Calculated properties

When Ba3O6Sn2Sr (space group #164) is calculated with DFT (r2SCAN), the band gap pressure coefficient is 1.0 meV/GPa, the computed volume deformation potential of the band gap aV is -0.06 eV, the computed derivative of the smallest direct gap with respect to ln V is 0.25 eV and the bulk modulus is 62.1 GPa. When F6MgNi (space group #148) is calculated with r²SCAN+U, the band gap pressure coefficient is 17.6 meV/GPa, the computed volume deformation potential of the band gap aV is -0.74 eV, the computed derivative of the smallest direct gap with respect to ln V is -0.74 eV and the bulk modulus is 42.0 GPa. We ran DFT (r2SCAN) on Na2O3Zn2 (space group #96) and found that its band gap pressure coefficient is 23.2 meV/GPa, its computed volume deformation potential of the band gap aV is -2.02 eV, its computed derivative of the smallest direct gap with respect to ln V is -2.03 eV and its bulk modulus is 86.9 GPa. When half-Heusler DyPtSb is calculated with DFT (r2SCAN) (remark: 4f levels left out), the band gap pressure coefficient is 72.9 meV/GPa, the computed volume deformation potential of the band gap aV is -8.05 eV, the computed derivative of the smallest direct gap with respect to ln V is -8.05 eV and the bulk modulus is 110 GPa. When Rb2HgB9Se9 (space group P-1) is calculated with DFT (r2SCAN), the band gap pressure coefficient is -17.2 meV/GPa, the computed volume deformation potential of the band gap aV is 0.18 eV, the computed derivative of the smallest direct gap with respect to ln V is -0.12 eV and the bulk modulus is 10.5 GPa. We ran r²SCAN+rVV10 on CaTeO3 (space group Pca21) and found that its band gap pressure coefficient is 12.5 meV/GPa, its computed volume deformation potential of the band gap aV is -0.35 eV, its computed derivative of the smallest direct gap with respect to ln V is -0.35 eV and its bulk modulus is 27.8 GPa. We ran DFT (r2SCAN) on AgAl2CuS4 (space group #121) and found that its band gap pressure coefficient is 58.2 meV/GPa, its computed volume deformation potential of the band gap aV is -4.70 eV, its computed derivative of the smallest direct gap with respect to ln V is -4.70 eV and its bulk modulus is 80.7 GPa. When Ag2WSe4 (space group I-42m) is calculated with r²SCAN+rVV10, the band gap pressure coefficient is 17.7 meV/GPa, the computed volume deformation potential of the band gap aV is -0.38 eV, the computed derivative of the smallest direct gap with respect to ln V is -0.39 eV and the bulk modulus is 21.5 GPa. When strontium gallate (space group #122) is calculated with DFT (r2SCAN), the band gap pressure coefficient is 44.8 meV/GPa, the computed volume deformation potential of the band gap aV is -4.59 eV, the computed derivative of the smallest direct gap with respect to ln V is -4.11 eV and the bulk modulus is 102 GPa. When C7H11NO7 (space group #4) is calculated with r²SCAN+rVV10, the band gap pressure coefficient is -85.1 meV/GPa, the computed volume deformation potential of the band gap aV is 1.52 eV, the computed derivative of the smallest direct gap with respect to ln V is 1.62 eV and the bulk modulus is 17.9 GPa. We ran r²SCAN+rVV10 on Pt2RbTe3 (space group #166) and found that its band gap pressure coefficient is -101 meV/GPa, its computed volume deformation potential of the band gap aV is 2.47 eV, its computed derivative of the smallest direct gap with respect to ln V is 2.47 eV and its bulk modulus is 24.4 GPa. We ran DFT (r2SCAN) on ThAgAsO (space group P4/nmm) and found that its band gap pressure coefficient is -31.9 meV/GPa, its computed volume deformation potential of the band gap aV is 3.59 eV, its computed derivative of the smallest direct gap with respect to ln V is 2.28 eV and its bulk modulus is 112 GPa. When Gd7YO12 (space group I212121) is calculated with DFT (r2SCAN), the band gap pressure coefficient is 9.0 meV/GPa, the computed volume deformation potential of the band gap aV is -1.29 eV, the computed derivative of the smallest direct gap with respect to ln V is -1.62 eV, the d ln M/d ln V is 0.02 and the bulk modulus is 143 GPa. When C14H10AgN5O3S2 (space group #13) is calculated with r²SCAN+rVV10, the band gap pressure coefficient is -149 meV/GPa, the computed volume deformation potential of the band gap aV is 2.30 eV, the computed derivative of the smallest direct gap with respect to ln V is 3.13 eV and the bulk modulus is 15.4 GPa. When Er2ZrS5 (space group Pnma) is calculated with DFT (r2SCAN) (remark: 4f levels left out), the band gap pressure coefficient is -15.6 meV/GPa, the computed volume deformation potential of the band gap aV is 1.45 eV, the computed derivative of the smallest direct gap with respect to ln V is 1.45 eV and the bulk modulus is 92.8 GPa. We ran r²SCAN+rVV10 on C6H8CuIN2 (space group #14) and found that its band gap pressure coefficient is -71.8 meV/GPa, its computed volume deformation potential of the band gap aV is 1.19 eV, its computed derivative of the smallest direct gap with respect to ln V is 0.87 eV and its bulk modulus is 16.6 GPa. We ran DFT (r2SCAN) on B2Ba2O6Zn (space group #166) and found that its band gap pressure coefficient is 52.5 meV/GPa, its computed volume deformation potential of the band gap aV is -4.84 eV, its computed derivative of the smallest direct gap with respect to ln V is -4.84 eV and its bulk modulus is 92.1 GPa. When O2RbSm (space group #166) is calculated with DFT (r2SCAN) (remark: 4f levels left out), the band gap pressure coefficient is 5.3 meV/GPa, the computed volume deformation potential of the band gap aV is -0.43 eV, the computed derivative of the smallest direct gap with respect to ln V is 0.36 eV and the bulk modulus is 80.7 GPa. We ran r²SCAN+U on CrGaNbO6 (space group #102) and found that its band gap pressure coefficient is 5.6 meV/GPa, its computed volume deformation potential of the band gap aV is -1.32 eV, its computed derivative of the smallest direct gap with respect to ln V is -1.43 eV, its d ln M/d ln V is 0.81 and its bulk modulus is 235 GPa. We ran DFT (r2SCAN) on yttrium molybdate (space group #113) and found that its band gap pressure coefficient is 9.5 meV/GPa, its computed volume deformation potential of the band gap aV is -0.63 eV, its computed derivative of the smallest direct gap with respect to ln V is -0.65 eV and its bulk modulus is 65.9 GPa. We ran DFT (r2SCAN) on PdIn6Ga2O8 (space group Fm-3m) and found that its band gap pressure coefficient is 26.2 meV/GPa, its computed volume deformation potential of the band gap aV is -3.64 eV, its computed derivative of the smallest direct gap with respect to ln V is -3.45 eV and its bulk modulus is 139 GPa. When AgIn5S8 (space group F-43m) is calculated with DFT (r2SCAN), the band gap pressure coefficient is 54.6 meV/GPa, the computed volume deformation potential of the band gap aV is -3.97 eV, the computed derivative of the smallest direct gap with respect to ln V is -4.26 eV and the bulk modulus is 72.7 GPa. When AgIn5S8 (spinel, Fd-3m) is measured, the pressure slope of the gap is 47 meV/GPa (298 K, indirect gap, optical absorption). We ran r²SCAN+rVV10 on BaS4W (space group #14) and found that its band gap pressure coefficient is -39.9 meV/GPa, its computed volume deformation potential of the band gap aV is 1.12 eV, its computed derivative of the smallest direct gap with respect to ln V is 1.12 eV and its bulk modulus is 28.0 GPa. We ran r²SCAN+rVV10 on Cs4GeS6Sn (space group #8) and found that its band gap pressure coefficient is 18.3 meV/GPa, its computed volume deformation potential of the band gap aV is -0.31 eV, its computed derivative of the smallest direct gap with respect to ln V is -1.03 eV and its bulk modulus is 17.0 GPa.